r2SCAN gives the chromium silicide CrSi (Pm-3m, no. 221) a cell volume V (Z = 1) of 24.04 Å³ and a volume per atom of 12.02 Å³.
PBEsol gives Cd4 Mg2 S1 Se3 Te2 (P1, no. 1) a cell volume V of 346.1 Å³ and a number of atoms in the cell of 12.
LAK predicts that the barium strontium thallium oxide Ba<sub>2</sub>SrTlO (P4/mmm, no. 123) has a cell volume V of 166.6 Å³ and a number of atoms in the cell of 5.
r²SCAN+rVV10 predicts that the La-Th compound La<sub>4</sub>Th (I4/m, no. 87) has a cell volume V of 345.1 Å³ and a number of formula units Z of 2.
r2SCAN predicts that the Sc-Co-Ru compound Sc<sub>6</sub>Co<sub>2</sub>Ru (Immm, no. 71) has a cell volume V of 675.7 Å³ and a number of formula units Z of 4.
r2SCAN gives the platinum zinc germanide PtZnGe (F-43m, no. 216) a cell volume V (Z = 4) of 207.1 Å³ and a volume per atom of 17.26 Å³.
r2SCAN predicts that the yttrium cobalt telluride Y<sub>2</sub>Co<sub>2</sub>Te (P-6m2, no. 187) (remark: doubtful) has a cell volume V (5 atoms) of 112.0 Å³ and a volume per atom of 22.40 Å³.
LDA predicts that the Ti-Nb-Mo compound TiNb<sub>2</sub>Mo (Fm-3m, no. 225) has a cell volume V of 257.8 Å³ and a number of atoms in the cell of 16.